First-principles data

Task: estimate the DFT-r2SCAN result for tetragonal Mg2Zr2Ti (space group I4/mmm).
Answer: ΔE_hull 6 meV per atom, atomization energy per atom 3.91 eV atom⁻¹, electronic DOS g(EF) 0.59 per eV per atom, band-structure Sommerfeld coefficient γ_band 7.00 mJ/(mol K²) and density 4.26 g/cm^3